First-principles data

## SrAuAs [P-6m2, #187], (11-20) slab, d_slab = 4.4 Å
WC results
E_vac − E_VBM: 3.21 eV

## SrPdBN [P4/nmm, #129]
r²SCAN results
C11: 168 GPa
C12: 84.2 GPa
C13: 71.6 GPa
C33: 200 GPa
C44: 51.5 GPa
C66: 89.7 GPa

## Mn7B3 [P6_3mc, #186]
r²SCAN results
g(EF): 0.52 per eV per atom

## ThNi2Ge2 [I4/mmm, #139]
r²SCAN results
imaginary part of the interband dielectric function at 3 eV: 9.3
imaginary part of the interband dielectric function at 5 eV: 13